Q: What does DFT (PBE) give for FeCoNi (space group P2/m, No. 10)?
A: The unit-cell volume is 67.02 Å³ and the number of atoms in the cell is 6.

Task: estimate the DFT (PBEsol) result for Pb2Cd2Se3Te (space group Pm).
Answer: unit-cell volume 277.5 Å³ and number of formula units Z 1

Q: What does r2SCAN-L give for CaZnSi2 (space group R-3m, No. 166)?
A: The unit-cell volume (hexagonal axes) is 234.6 Å³ and the number of atoms in the cell is 12.

Task: estimate the r2SCAN+rVV10 result for Ba2FeO3I (space group P4/nmm, No. 129).
Answer: unit-cell volume (Z = 2) 285.2 Å³ and volume per atom 20.37 Å³

Q: What does DFT (PBEsol) give for Ti3WC2As2 (space group P3m1, No. 156)?
A: The unit-cell volume (8 atoms) is 103.2 Å³ and the volume per atom is 12.90 Å³.

Q: What does r2SCAN+U give for Mn3WO6 (space group R3, No. 146)?
A: The unit-cell volume (hexagonal axes, 30 atoms) is 345.6 Å³.

Q: What does B3LYP give for KEuGeS4 (space group P21, No. 4)?
A: The unit-cell volume (Z = 2) is 396.6 Å³.

Task: estimate the DFT (PBEsol) result for Rb3Zn4As4Br (space group P4/mmm, No. 123).
Answer: unit-cell volume (Z = 1) 300.1 Å³